{"compound": "Rh5MgY4", "space_group": "P4/mmm", "method": "r²SCAN", "reflectance (450 nm) [%]": 33, "reflectance (550 nm) [%]": 50, "reflectance (633 nm) [%]": 56, "reflectance (650 nm) [%]": 57}
{"compound": "ZrAgRbBr6", "space_group": "P-31c", "method": "r2SCAN+rVV10", "field gradient Vzz (Rb) [×10²¹ V/m²]": -0.47, "field gradient's asymmetry (Rb)": 0.00, "quadrupole coupling size (Rb) [MHz]": 1.52, "highest NQR line (Rb) [MHz]": 0.758, "field gradient Vzz (Ag) [×10²¹ V/m²]": 0.59, "field gradient's asymmetry (Ag)": 0.00}
{"compound": "ZrSe2(0001)", "space_group": "R-3m", "system": "Se termination above Zr", "method": "r2SCAN+rVV10", "surface energy [J/m2]": 0.14}
{"compound": "ordered Mg0.25Zn0.75Se", "space_group": "P-43m", "method": "TASK", "mean electron mass [m_e]": 0.19}
{"compound": "MgCl2·H2O(001)", "space_group": "Pnma", "system": "H termination above O, from the bulk band edges", "method": "HSE06", "surface electron affinity [eV]": 0.52}
{"compound": "Bi3InCa2", "space_group": "C2/c", "method": "r2SCAN+rVV10", "plasma frequency [eV]": 3.57, "rms Fermi velocity [×10⁵ m/s]": 5.80, "resistivity times mean free path [×10⁻¹⁶ Ω m²]": 25.4, "lowest plasma frequency [eV]": 2.41, "highest plasma frequency [eV]": 4.43, "resistivity times mean free path along best axis [×10⁻¹⁶ Ω m²]": 19.1}
{"compound": "Ru2Mn2Cu3CaO12", "space_group": "C2/m", "method": "r2SCAN+U", "calculated band gap [eV]": 0.00}
{"compound": "CuGe2As3", "space_group": "Cm", "method": "r²SCAN", "volume [Å³/atom]": 22.0}
{"compound": "CoZnLa2O6", "space_group": "R-3", "method": "r2SCAN+U shifted to the HSE06 gap", "refractive index at 589 nm (across c)": 2.87, "refractive index at 589 nm (along c)": 2.81}
{"compound": "Li4Fe3TeO12", "space_group": "P2", "method": "r2SCAN+U", "nearest neighbours (Fe–O) [Å]": 1.79, "nearest neighbours (Te–O) [Å]": 1.87, "nearest neighbours (Li–O) [Å]": 1.89}
{"compound": "MoOF4", "space_group": "P21/c", "method": "HSE06", "electronic permittivity": 2.38, "refractive index": 1.54, "birefringence": 0.027, "reflectance below the gap": 0.046, "electronic polarisability [Å³ per formula unit]": 6.35}
{"compound": "Sn2ZnBeAs4", "space_group": "I-42m", "system": "hole carriers", "method": "HSE06+SOC", "Seebeck coefficient at 600 K (doping 1e+18 per cm³) [μV/K]": 494, "Seebeck coefficient at 600 K (doping 1e+19 per cm³) [μV/K]": 310, "Seebeck coefficient at 600 K (doping 1e+20 per cm³) [μV/K]": 168, "Seebeck coefficient at 600 K (doping 1e+21 per cm³) [μV/K]": 72}
{"compound": "Mo2WTe2Se4", "space_group": "P3m1", "method": "r2SCAN+rVV10", "volume [Å³/atom]": 22.9}
{"compound": "Zr4AgC2Bi", "space_group": "P-6m2", "method": "r²SCAN", "density of states within about 0.2 eV of the Fermi level [states/eV per atom]": 0.576}
{"compound": "TmSO5H", "space_group": "P21/c", "method": "r²SCAN", "mean on site force constant (Tm) [N/m]": 238, "mean on site force constant (H) [N/m]": 282, "mean on site force constant (S) [N/m]": 1261, "mean on site force constant (O) [N/m]": 383}
{"compound": "TiYB4", "space_group": "P6/mmm", "method": "HSE06", "lowest optical phonon at the zone centre (negative if imaginary) [cm⁻¹]": 227.5}
{"compound": "TcSrO3", "space_group": "C2/m", "method": "PBEsol", "energy of formation [eV/atom]": -2.15}
{"compound": "InTeS", "space_group": "P21/c", "system": "CB electrons", "method": "r2SCAN+SOC", "remark": "The undoped crystal's own electrons and holes change the coefficient by 10 μV/K or more up to 10¹⁹ per cm³ at 300 K, up to 10²⁰ at 600 K and up to 10²⁰ at 900 K, and the second set's often at heavier doping and lower temperature too. Those values, of which some even have their sign reversed, hang on the gap, and on giving electrons and holes the same relaxation time. r2SCAN usually makes a gap too narrow. HSE06 gives these bands a gap of 0.46 eV", "Seebeck coefficient at 600 K (doping 1e+18 per cm³) [μV/K]": 27, "Seebeck coefficient at 600 K (doping 1e+19 per cm³) [μV/K]": -18, "Seebeck coefficient at 600 K (doping 1e+20 per cm³) [μV/K]": -120}
{"compound": "Ti2InSi", "space_group": "P4/mmm", "method": "HSEsol", "calculated band gap [eV]": 0.00}
{"compound": "Sn2MoHfS8", "space_group": "C2/m", "method": "r2SCAN+SOC", "volume [Å³/atom]": 23.1}
{"compound": "MnP3O9", "space_group": "Pccn", "method": "r2SCAN+U", "mean Bader basin volume (Mn) [Å³]": 7.7, "mean Bader basin volume (P) [Å³]": 2.8, "mean Bader basin volume (O) [Å³]": 16.1}
{"compound": "SnPd2Zr2", "space_group": "P4/mbm", "method": "r²SCAN", "colour CIELAB (L*)": 79, "colour CIELAB (a*)": 1, "colour CIELAB (b*)": 0.00, "colour CIELAB (C*)": 1}
{"compound": "Mg4ZnSiAl4", "space_group": "Pmmm", "system": "1 + 1 superlattice", "method": "r²SCAN", "remark": "doubtful", "density of states within about 0.4 eV of the Fermi level [states/eV per atom]": 0.342}
{"compound": "M-type TaHoO4", "system": "Ho(i)", "method": "HSE06", "remark": "4f levels left out", "transition level above valence band (-2/-3) [eV]": 5.44, "transition level below conduction band (-2/-3) [eV]": 0.28}